First-principles data

lanthanum gadolinium oxide (space group Pna2₁, orthorhombic) was studied in r²SCAN, where its density equals 7.23 g/cm³, its signed distance to the hull of all other phases (positive above) equals 36 meV per atom and its cohesive energy of the solid equals 6.96 eV/atom.
Within r²SCAN+rVV10, a-GeSbS (atomic ratio Ge:Sb:S = 25:18:57) (remark: a learned potential made the glass) is found to have a density of 3.63 g/cm³.
Within r²SCAN, FeP amorphous alloy (atomic ratio Fe:P = 79:21) (remark: a learned potential made the glass) is found to have a density of 7.109 g/cm³, an average coordination number Z of 12.249, an average bond length d_avg of 2.566 angstrom and a formation energy E_f of -0.113 eV/atom.
Within r²SCAN, RbHf₃ZrN₅ (space group R3m, rhombohedral) is found to have a density of 9.71 g/cm³, a signed distance to the hull of all other phases (positive above) of 61 meV per atom, a cohesive energy of the solid of 6.61 eV/atom and a D(EF) of 0.17 per eV per atom.
Within r²SCAN, CaCr₂Bi₂ (space group I4/mmm, tetragonal) is found to have a density of 7.16 g/cm³, a signed distance to the hull of all other phases (positive above) of 227 meV per atom, a cohesive energy of the solid of 2.87 eV/atom and a D(EF) of 0.48 per eV per atom.
SrPt2SnSb (space group P21/m) was studied in r²SCAN, where its density equals 10.3 g/cm³.
Within r²SCAN, C14 HfFe₂ is found to have a density of 11.06 g/cm³, a signed distance to the hull of all other phases (positive above) of 12 meV per atom, a cohesive energy of the solid of 5.47 eV/atom and a D(EF) of 0.52 per eV per atom.
LiCaBi (space group Pnma) was studied in r²SCAN, where its density equals 5.45 g/cm³, its signed distance to the hull of all other phases (positive above) equals -80 meV per atom and its cohesive energy of the solid equals 2.95 eV/atom.